DFT results

BiS2 [C2/m, no. 12] was studied in HSE06+SOC, where its undoped conductivity over relaxation time (900 K) equals 0.0026 ×10¹⁸ per Ω m s.

CuRh2CaB [P4/mmm, no. 123] was studied in DFT (r2SCAN), where its calculated band gap equals 0.00 eV.

Sr3Al2Sb4 [C2/c] was studied in r2SCAN+rVV10, where its volume equals 32.4 Å³/atom.

GeNbTe4 [Cmc21, no. 36] was studied in r2SCAN+rVV10, where its mean Bader charge (Ge) equals 0.23 e, its mean Bader charge (Nb) equals 1.28 e and its mean Bader charge (Te) equals -0.38 e.

Within r2SCAN+rVV10, SnTb2I2 [R-3m, no. 166] is found to have a field gradient Vzz (Sn) of -0.71 ×10²¹ V/m², a field gradient's asymmetry (Sn) of 0.00, a field gradient Vzz (I) of -2.39 ×10²¹ V/m², a field gradient's asymmetry (I) of 0.00, a quadrupole coupling size (I) of 39.8 MHz and a highest NQR line (I) of 12.0 MHz.

AlLa3Ge3 [Imm2, no. 44] was studied in DFT (r2SCAN) (remark: the magnetic order is undecided), where its largest atomic moment equals 0.16 μB, its magnetisation equals 0.06 T, its size of the spin polarisation at Fermi level equals 2 % and its lead of parallel spins over the best other order equals 2 meV per magnetic atom.

Within r2SCAN with HSE06 band edges, the point defect Si_{Ga} in GaInCu2O4 [P-3m1, no. 164] (growth conditions most conducive to defect formation) is found to have a formation energy with Fermi level in mid gap of 2.14 eV.

ReCdSr2O6 [C2/m, no. 12] was studied in DFT (r2SCAN), where its energy above hull equals 29 meV/atom, its cohesive energy equals 5.24 eV/atom, its density equals 6.94 g/cm³ and its formation energy with spin-orbit coupling equals -2.313 eV/atom.

The point defect Ti_{i} in TiBa2S4 [Pnma, no. 62] was studied in r2SCAN+rVV10 with HSE06 band edges (remark: From another starting structure this defect rearranged the whole cell, so a lower form exists, its energies are upper limits, and its levels may be wrong), where its emission width at 300 K (electron capture at charge +3) equals 0.37 eV.

Hg2Zn4S5Se [R3m] (+2% biaxial strain in the (0001) plane, other dimensions held) was studied in DFT-PBEsol, where its lowest optical phonon at the zone centre (negative if imaginary) equals 23.02 cm⁻¹.

A (100) thin film of ScCaSe2 (~8 Å thick ({110} of the parent cubic lattice), outermost Ca replaced by Sr) was studied in DFT-PBEsol, where its mean distance to the nearest neighbour equals 2.713 Å, its height between the outermost atoms equals 6.332 Å and its distance from a replaced site to the nearest atom of the rest of the film equals 2.883 Å.

Na2VSiO7C [P21/m, no. 11] was studied in r2SCAN+U, where its hole mass (along b) equals 2.1 m_e and its hole mass (at 2° from a) equals 8.9 m_e.

CaBaOSe [P63mc, no. 186] was studied in LC-ωPBE, where its lowest optical phonon at the zone centre (negative if imaginary) equals 51.01 cm⁻¹.

LaFe2B2 [I4/mmm] was studied in DFT (r2SCAN), where its resistivity times mean free path along worst axis equals 28.0 ×10⁻¹⁶ Ω m².

Within DFT (r2SCAN), AlZnON [Pmc21, no. 26] is found to have a bulk over shear modulus of 2.23, a longitudinal sound speed of 7.52 km/s, a transverse sound speed of 3.98 km/s, a mean sound speed of 4.45 km/s, a Debye temperature of 594 K and a minimum lattice thermal conductivity of 1.7 W/(m K).

Within r2SCAN with HSE06 band edges, VSi2 deposited on Si(111), with interfacial Sn (remark: this method failed its lab check) is found to have an electron barrier of 0.54 eV and a hole barrier of 0.58 eV.

Mg2ZnO3 [P-3m1] was studied in DFT (r2SCAN), where its volume equals 9.4 Å³/atom.

Within r2SCAN+SOC, holes in Cu2MgSiSe2S2 [C2] is found to have a Seebeck coefficient at 300 K (doping 1e+18 per cm³) of 592 μV/K, a Seebeck coefficient at 300 K (doping 1e+19 per cm³) of 396 μV/K, a Seebeck coefficient at 300 K (doping 1e+20 per cm³) of 213 μV/K and a Seebeck coefficient at 300 K (doping 1e+21 per cm³) of 103 μV/K.

Within DFT (r2SCAN), Al4CuMn3 [P4/mmm, no. 123] is found to have a field gradient Vzz (Cu) of 0.94 ×10²¹ V/m², a field gradient's asymmetry (Cu) of 0.00, a quadrupole coupling size (Cu) of 4.99 MHz and a highest NQR line (Cu) of 2.49 MHz.

GaNi6Ti [P4/mmm, no. 123] (sheared by +1.8% between the [100] and [001] axes) was studied in HSE12s, where its calculated band gap equals 0.00 eV.

The (0001) surface of Y2CoNi5 [R3m] was studied in RPBE, where its adsorption energy of N by RPBE equals -0.71 eV.

CoSe5 [P2/m, no. 10] was studied in DFT (r2SCAN), where its elastic constant (C11) equals 85.6 GPa, its elastic constant (C12) equals 42.4 GPa, its elastic constant (C13) equals 15.7 GPa, its elastic constant (C22) equals 140 GPa, its elastic constant (C23) equals 29.8 GPa and its elastic constant (C33) equals 78.0 GPa.

Within Meep, on r2SCAN+rVV10, Ba4O3 [R-3m, no. 166] is found to have a wire-grid extinction ratio at 248 nm of 12.2 dB and a wire-grid transmittance at 248 nm of 56 %.

Within DFT (r2SCAN), SnNi9V2 [P4/mmm, no. 123] is found to have an elastic constant (C11) of 304 GPa, an elastic constant (C12) of 169 GPa, an elastic constant (C13) of 169 GPa, an elastic constant (C33) of 291 GPa, an elastic constant (C44) of 114 GPa and an elastic constant (C66) of 129 GPa.